r2SCAN meta-GGA gives Mn3Nb7O14 (space group #63) (remark: the magnetic order is undecided) a max. atomic moment of 4.19 μB, a magnetization of 0.00 T, an absolute DOS spin polarization at E_F of 0.00 % and an energetic preference for ferromagnetism over the lowest-lying alternative ordering of -3 meV per magnetic atom.

r2SCAN meta-GGA gives LiGd4CuO8 (space group Cmmm) an average Li Bader charge of 0.90 e, an average Gd Bader charge of 2.13 e, an average Cu Bader charge of 1.17 e and an average O Bader charge of -1.33 e.

r2SCAN meta-GGA predicts that Sc4Mg3Al (space group #123) has a compression modulus of 57 GPa.

r2SCAN meta-GGA predicts that Ta2CoNiIr2Zn2 (space group #115) has an average Bader volume of Ta of 12.7 Å3, an average Bader volume of Co of 12.3 Å3, an average Bader volume of Ni of 12.5 Å3, an average Bader volume of Ir of 20.3 Å3 and an average Bader volume of Zn of 11.0 Å3.

r2SCAN meta-GGA predicts that La12SnGe4S28 (space group #1) has a hull distance of 0.0 meV/atom, an atomisation energy per atom of 5.17 eV atom⁻¹, a density of 4.49 g cm⁻³ and a DFT+SOC formation energy of -1.868 eV atom⁻¹.

r2SCAN meta-GGA predicts that YPt2In (space group #194) has a superconducting gap Δ of 0.059 meV, a London penetration length of 49 nm, a ξ of 1300 nm, an electronic specific heat coefficient γ including electron-phonon enhancement of 8.2 mJ/(K² mol of formula units), a spin-summed density of states at the Fermi energy of 0.60 per eV per atom and an unscreened plasma frequency of 4.8 eV.

r2SCAN meta-GGA gives Rb2LaZn3F12 (space group #166) a Zn–F nearest-neighbor distance of 1.96 Å, a La–F nearest-neighbor distance of 2.44 Å and a Rb–F nearest-neighbor distance of 2.72 Å.

r2SCAN meta-GGA gives RuIrF6 (space group #148) a N_v at room temperature of 1.6e+21 per cm³, an energy separation to the next valence band of the same spin of 0.00 eV and an energy separation between the spin-up and spin-down valence-band maxima of 0.25 eV.